DFT results

With mBEEF, we obtain for CoCu₂Al₂ in Imm2, No. 44 an electronic DOS in a window of about ±0.2 eV centered on the Fermi energy of 0.393 states/eV per atom.

Calculations on BaLaAuSe2S in Cmcm with r2SCAN+rVV10 (remark: without LO-TO splitting) yield a maximum zone-center phonon frequency (no LO-TO splitting) of 262 cm^-1.

With PBEsol, we obtain for Ag₃AlB₈ in P6/mmm, No. 191 a lowest optical phonon frequency at Γ (imaginary shown as negative) of -73.71 cm^-1.

With r2SCAN+rVV10, we obtain for C6H17AsN2O5 in P-1 an effective hole mass 22° away from the [011̄] direction of 11 m₀, a hole effective mass m_h* at 20° from the b* axis of 21 m₀ and a m* of holes at 12° from the a-axis of 34 m₀.

Calculations on CaBeZn2O4 in I-42m with r2SCAN+rVV10 (remark: doubtful: it relaxed to a cell whose proportions differ from the given one's by over 8%) yield a V/N of 10 Å³/atom.

With HSE06+D3, we obtain for wurtzite MgTe a theoretical minimum direct energy gap of 3.56 eV. Experimentally, it has a band gap of 3.49 eV (β, wurtzite, direct).

Calculations on Sc(C₂H₃O₃N₂)(OH)F in P2₁, No. 4 with HSE06 yield a static relative permittivity of 6.

Calculations on CuAs₃O₈ in C2/m, No. 12 with HSE06 yield a theoretical minimum direct energy gap of 1.12 eV, a theoretical electronic band gap E_g with SOC included of 0.96 eV and a theoretical minimum direct band gap with spin-orbit coupling of 1.11 eV.

With r2SCAN+U, we obtain for Fe(SO₄)₂ in R3, No. 146 an electron occupation of the 3d subshell per iron atom of 5.6, a centre of gravity of the occupied Fe 3d states with respect to the top of the valence band of -6.03 eV, an electron occupation of the 3p subshell per sulfur atom of 1.2, a centre of gravity of the occupied S 3p states with respect to the top of the valence band of -6.15 eV, an electron occupation of the 2p subshell per oxygen atom of 4.8 and a centre of gravity of the occupied O 2p states with respect to the top of the valence band of -3.08 eV.

With r2SCAN, we obtain for LaMg₂Al in F4̄3m, No. 216 a plasma frequency of 3.32 eV, a root-mean-square Fermi velocity of 6.19 ×10⁵ m/s and a ρ·λ of 29.1 ×10⁻¹⁶ Ω m².

Calculations on Cd₃AlGa₂As₃Se₃ in Cm, No. 8 with HSE06 yield a V/N of 26 Å³/atom.

With r2SCAN+D3(BJ), we obtain for Hf₃TiSe₈ in R3̄m, No. 166 (at 6 GPa) an electronic DOS in a window of about ±0.4 eV centered on the Fermi energy of 0.134 states/eV per atom.

Calculations on TlZnAsO₄ in P2₁, No. 4 with G0W0@r2SCAN yield a theoretical difference between the direct and fundamental G0W0 band gaps without excitonic effects of 0.14 eV.

With r2SCAN, we obtain for Hf2(BO4)(AsO4) in I-4 an enthalpy of formation of -2.7 eV/atom.

Calculations on ZrPtNiZn in Imm2, No. 44 with r2SCAN yield a V/N of 15 Å³/atom.

Calculations on Ni₂Pt in Cmcm, No. 63 with r2SCAN yield a DOS at the Fermi level of 1.16 per eV per atom.